Computed values

According to r2SCAN meta-GGA, AgMgPS2O2 in C2, #5 has a volume of the unit cell of 260.7 Å³ and a number of formula units Z of 2.
According to r2SCAN meta-GGA, Hf2Ir3Pt3B2 in P4mm, #99 has a unit cell volume (10 atoms) of 148.0 Å³ and a volume per atom of 14.80 Å³.
According to GGA-PBEsol, Sb3Al5PAs7 in R3m has a unit cell volume (hexagonal axes, 48 atoms) of 1232 Å³.
According to r2SCAN meta-GGA, Ni7Ge4 in Imm2, #44 has a unit cell volume of 264.9 Å³ and a number of formula units Z of 2.
At the r²SCAN+rVV10 level, Hf3P4 in Pnma, #62 shows a conventional cell volume of 499.2 Å³ and a number of formula units Z of 4.
At the r2SCAN meta-GGA level, Ba2SrV2O8 in R-3m shows a cell volume V (hexagonal axes, 39 atoms) of 602.5 Å³.
At the GGA-PBEsol level, Re4S4Te3Se in R3m shows a unit cell volume (hexagonal axes, 36 atoms) of 733.5 Å³.
According to r²SCAN+rVV10, CaYbSi in F-43m has a unit cell volume of 348.5 Å³ and a number of formula units Z of 4.